DFT results

When Ta₅Ru [C2/m] is calculated with DFT-r2SCAN, the volume is 17.1 Å³/atom.

When Mg₃MnO₄ [I4/mmm] is calculated with r2SCAN+U, the gap slope with pressure is 22.8 meV/GPa, the calculated gap slope with log volume is -3.71 eV, the calculated least direct gap slope with log volume is -4.36 eV, the log moment slope with log volume is 0.09 and the hydrostatic bulk modulus is 163 GPa.

When Rb2SrCd2O4 [C2/m] is calculated with OFR2, the mean electron mass is 0.41 m_e.

When Pm_Ga in GaAlO₃ [R32] (in the growth that favours it most) is calculated with r2SCAN with HSE06 band edges (remark: further charges may be stable), the formation energy with Fermi level in mid gap is 2.94 eV.

When CsLiBaI4 [P21/m] is calculated with r2SCAN+rVV10, the field gradient Vzz (Cs) is -3.13 ×10²¹ V/m², the field gradient's asymmetry (Cs) is 0.45, the quadrupole coupling size (Cs) is 0.260 MHz, the highest NQR line (Cs) is 0.055 MHz, the field gradient Vzz (Li) is -0.027 ×10²¹ V/m² and the field gradient's asymmetry (Li) is 0.31.

When Ag₃BiF₆ [P2₁/c] is calculated with DFT-r2SCAN, the mean electron mass is 2.20 m_e.

When Eu on Ag's site in BaAg2O2 [I41/amd] is calculated with r2SCAN with HSE06 band edges (remark: further charges may be stable), the transition level above valence band (+2/+1) is 1.38 eV, the transition level below conduction band (+2/+1) is 1.68 eV, the transition level above valence band (+1/0) is 2.91 eV and the transition level below conduction band (+1/0) is 0.15 eV.

When RbLi₂TeCl [I4mm] is calculated with r2SCAN+rVV10 shifted to the HSE06 gap, the refractive index at 589 nm (across c) is 1.97 and the refractive index at 589 nm (along c) is 1.99.